Calculated properties

EAM (force field) predicts that orthorhombic Ta$_3$Mo$_5$ (Imm2, no. 44) has a unit cell volume of 262.6 Å³ and a number of atoms in the cell of 16.